First-principles data

compound & space group & system & theory & remark & result & experiment \\
\hline
ZnZr6Te2 & P-62m & - & r²SCAN & - & mean Bader basin volume (Zr) 18.9 Å³; mean Bader basin volume (Zn) 21.2 Å³; mean Bader basin volume (Te) 30.8 Å³ & - \\
C4H10S & P1 & - & rVV10 & - & formation energy -0.21 eV per atom & - \\
Sr2Ag5In5 & Pmmm & - & r²SCAN & - & resistivity times mean free path along worst axis 20.4 ×10⁻¹⁶ Ω m² & - \\
KBe2B3O7 & C2/c & - & r²SCAN & - & strongest Raman line 357 cm-1; strongest Raman line percent of area 16; strongest Raman line efficiency 9.5 ×10⁻⁹ per cm per sr; total Raman efficiency 59 ×10⁻⁹ per cm per sr; mean electronic permittivity 2.45 & - \\
interface between AgMg(110) and ZrO2(001) (baddeleyite type) & - & - & r²SCAN+rVV10 & - & spacing 1.69 Å & - \\
GeS & P3m1 & - & r²SCAN+rVV10 & - & exfoliation energy 16.1 meV/Å²; exfoliation energy 84 meV/atom; layer step in vacuum level 0.53 eV; layer thickness between outermost nuclei 1.34 Å & - \\
ZrSi2 & Fddd & (111) surface, top layer Si, then Si and Zr & r²SCAN & - & work function 4.34 eV & ZrSi2 (Cmcm): work function = 3.9 eV \\
CuLaS2 & P3m1 & - & r²SCAN+D3(BJ) & - & lowest optical phonon at the zone centre (negative if imaginary) 61.15 cm⁻¹; mean electronic relative permittivity 7.668; long-wavelength refractive index (mean over directions) 2.769; birefringence (extraordinary less ordinary index) -0.007 & - \\
RhMgLiF6 & P42nm & - & HSE06 & - & calculated band gap 4.53 eV & - \\
Sr3In4Al2 & C2/m & - & vdW-DF & doubtful: it includes the strain energy of another functional's geometry & formation energy -0.42 eV per atom & - \\
P63mc ZnO(11-20) on I41/a SrWO4(001) & - & - & r²SCAN+rVV10 & - & work of separation 1.36 J/m²; shortest distance across 2.00 Å; interface dipole 0.0959 eV & - \\
ordered Sr0.5Ca1.5Si & Pmc21 & - & r²SCAN + SOC & The undoped crystal's own electrons and holes change the coefficient by 10 μV/K or more up to 10¹⁸ per cm³ at 600 K and up to 10¹⁹ at 900 K, and the second set's often at heavier doping and lower temperature too. Those values, of which some even have their sign reversed, hang on the gap, and on giving electrons and holes the same relaxation time. r2SCAN usually makes a gap too narrow. HSE06 gives these bands a gap of 0.81 eV & undoped Seebeck coefficient with scattering by density of states (600 K) -535 μV/K; undoped Seebeck coefficient with scattering by density of states (900 K) -362 μV/K & - \\